crystal, space group, functional, C_V at 50 K [J/(mol K)], C_V at 100 K [J/(mol K)], C_V at 200 K [J/(mol K)], C_V at 298 K [J/(mol K)], C_V at 600 K [J/(mol K)], C_V at 1000 K [J/(mol K)]
ZnSeO3, Pbca, r2SCAN, 20.5, 46.5, 78.5, 95.5, 115.0, 121.0
LaTiAsO2, Cmcm, r2SCAN, 21.0, 56.5, 93.5, 107.5, 120.0, 123.0